DFT results

| Crystal | Symmetry | Theory | Result |
|---|---|---|---|
| hexagonal CrH | P6₃/mmc | GGA-PBE | calculated density 6.55 g cm⁻³; formation energy ΔEcp relative to the most competing phases -15 meV atom⁻¹; cohesive energy Ec 3.21 eV per atom; density of states at the Fermi energy 0.53 per eV per atom |
| LiGeP | R-3m | rev-vdW-DF2 | calculated density 3.50 g cm⁻³; density of states at the Fermi energy 0.039 per eV per atom |